First-principles data

At the r²SCAN level, Ta4Rh5Ga (space group Pmmm, no. 47) shows a N_5d(E_F) of Ta in states/(eV·Ta atom) of 0.95, a N_4d(E_F) of Rh in states/(eV·Rh atom) of 0.41, a N_4s(E_F) of Ga in states/(eV·Ga atom) of 0.020 and a N_4p(E_F) of Ga in states/(eV·Ga atom) of 0.27.
At the r²SCAN+rVV10 level, SrCe2PuAs4 (space group P2/m, no. 10) shows a N_4d(E_F) of Sr in states/(eV·Sr atom) of 0.043, a N_5d(E_F) of Ce in states/(eV·Ce atom) of 0.051, a N_4f(E_F) of Ce in states/(eV·Ce atom) of 2.34, a N_6d(E_F) of Pu in states/(eV·Pu atom) of 0.083, a N_5f(E_F) of Pu in states/(eV·Pu atom) of 0.054 and a N_4s(E_F) of As in states/(eV·As atom) of 0.00.
According to r²SCAN, MnNi5 (space group Amm2, no. 38) has a N_3d(E_F) of Mn in states/(eV·Mn atom) of 0.22 and a N_3d(E_F) of Ni in states/(eV·Ni atom) of 0.91.
According to r²SCAN, La4Zn2S (space group C2/m, no. 12) has a N_5d(E_F) of La in states/(eV·La atom) of 1.00, a N_4f(E_F) of La in states/(eV·La atom) of 0.096, a N_3d(E_F) of Zn in states/(eV·Zn atom) of 0.011 and a N_3p(E_F) of S in states/(eV·S atom) of 0.044.
According to r²SCAN, LaAu3In4 (space group P4/mmm, no. 123) has a N_5d(E_F) of La in states/(eV·La atom) of 0.78, a N_4f(E_F) of La in states/(eV·La atom) of 0.16, a N_5d(E_F) of Au in states/(eV·Au atom) of 0.076, a N_5s(E_F) of In in states/(eV·In atom) of 0.051 and a N_5p(E_F) of In in states/(eV·In atom) of 0.38.
According to r²SCAN, Pu2Rh3Al (space group R-3m, no. 166) has a N_6d(E_F) of Pu in states/(eV·Pu atom) of 0.27, a N_5f(E_F) of Pu in states/(eV·Pu atom) of 1.06, a N_4d(E_F) of Rh in states/(eV·Rh atom) of 0.23 and a N_3p(E_F) of Al in states/(eV·Al atom) of 0.24.
According to r²SCAN, WPd4Cu (space group Pmmm, no. 47) has a N_5d(E_F) of W in states/(eV·W atom) of 1.00, a N_4d(E_F) of Pd in states/(eV·Pd atom) of 0.34 and a N_3d(E_F) of Cu in states/(eV·Cu atom) of 0.17.
According to r²SCAN, Pd3Cu2As (space group Cmmm) has a N_4d(E_F) of Pd in states/(eV·Pd atom) of 0.34, a N_3d(E_F) of Cu in states/(eV·Cu atom) of 0.14, a N_4s(E_F) of As in states/(eV·As atom) of 0.10 and a N_4p(E_F) of As in states/(eV·As atom) of 0.61.
At the r²SCAN level, Ni2Ge3S3 (space group R-3) shows a N_3d(E_F) of Ni in states/(eV·Ni atom) of 0.79, a N_4s(E_F) of Ge in states/(eV·Ge atom) of 0.13, a N_4p(E_F) of Ge in states/(eV·Ge atom) of 0.17 and a N_3p(E_F) of S in states/(eV·S atom) of 0.19.
According to r²SCAN+rVV10, AuSn2GeTe4 (space group P2/m, no. 10) has a N_5d(E_F) of Au in states/(eV·Au atom) of 0.15, a N_5s(E_F) of Sn in states/(eV·Sn atom) of 0.14, a N_5p(E_F) of Sn in states/(eV·Sn atom) of 0.12, a N_4s(E_F) of Ge in states/(eV·Ge atom) of 0.065, a N_4p(E_F) of Ge in states/(eV·Ge atom) of 0.12 and a N_5s(E_F) of Te in states/(eV·Te atom) of 0.016.
According to r²SCAN, Pd4Au3Bi2 (space group C2/m) has a N_4d(E_F) of Pd in states/(eV·Pd atom) of 0.30, a N_5d(E_F) of Au in states/(eV·Au atom) of 0.10, a N_6s(E_F) of Bi in states/(eV·Bi atom) of 0.088 and a N_6p(E_F) of Bi in states/(eV·Bi atom) of 0.48.
According to r²SCAN, YMgAuGa (space group F-43m, no. 216) has a N_4d(E_F) of Y in states/(eV·Y atom) of 0.40, a N_5d(E_F) of Au in states/(eV·Au atom) of 0.068, a N_4s(E_F) of Ga in states/(eV·Ga atom) of 0.031 and a N_4p(E_F) of Ga in states/(eV·Ga atom) of 0.39.